Simulation summary

- Be₄CdTe₅ (I-4m2): r²SCAN+rVV10 EFG tensor eigenvalue V_zz for Cd -7.13 ×10²¹ V/m², η_Q(Cd) 0.00
- Al₅Ru₆Mo (Cmmm): DFT-r2SCAN EFG tensor eigenvalue V_zz for Mo -0.59 ×10²¹ V/m², η_Q(Mo) 0.07, magnitude of the Mo quadrupole coupling constant 0.312 MHz, highest-frequency Mo NQR line 0.093 MHz
- Ga₇Cu₅Mg (Imm2): DFT-r2SCAN EFG tensor eigenvalue V_zz for Mg 0.08 ×10²¹ V/m², η_Q(Mg) 0.09, magnitude of the Mg quadrupole coupling constant 0.380 MHz, highest-frequency Mg NQR line 0.114 MHz
- FeNiPd (C2/m): DFT-r2SCAN EFG tensor eigenvalue V_zz for Pd -2.44 ×10²¹ V/m², η_Q(Pd) 0.92, magnitude of the Pd quadrupole coupling constant 38.9 MHz, highest-frequency Pd NQR line 10.4 MHz
- PaCa₂Na₃Te₆ (C2/m): r²SCAN+rVV10 EFG tensor eigenvalue V_zz for Ca 0.20 ×10²¹ V/m², η_Q(Ca) 0.14, magnitude of the Ca quadrupole coupling constant 0.200 MHz, highest-frequency Ca NQR line 0.043 MHz, EFG tensor eigenvalue V_zz for Pa -1.77 ×10²¹ V/m², η_Q(Pa) 0.46
- MnCaF₅ (P2₁/c): r²SCAN+U EFG tensor eigenvalue V_zz for Ca -1.49 ×10²¹ V/m², η_Q(Ca) 0.42, magnitude of the Ca quadrupole coupling constant 1.47 MHz, highest-frequency Ca NQR line 0.310 MHz, EFG tensor eigenvalue V_zz for Mn -7.63 ×10²¹ V/m², η_Q(Mn) 0.09
- HgYFrSe₃ (Cmcm): r²SCAN+rVV10 EFG tensor eigenvalue V_zz for Fr 14.9 ×10²¹ V/m², η_Q(Fr) 0.12, EFG tensor eigenvalue V_zz for Y 3.78 ×10²¹ V/m², η_Q(Y) 0.16
- IrNiTa (P6₃/mmc): DFT-r2SCAN EFG tensor eigenvalue V_zz for Ta 15.4 ×10²¹ V/m², η_Q(Ta) 0.00, magnitude of the Ta quadrupole coupling constant 1182 MHz, highest-frequency Ta NQR line 253 MHz, EFG tensor eigenvalue V_zz for Ni -0.63 ×10²¹ V/m², η_Q(Ni) 0.00